Calculated properties

crystal & space group & theory & nearest neighbours (Ag–Te) [Å] & nearest neighbours (In–Te) [Å] \\
\hline
AgIn5Te8 & F-43m & r2SCAN+rVV10 & 2.75 & 2.84 \\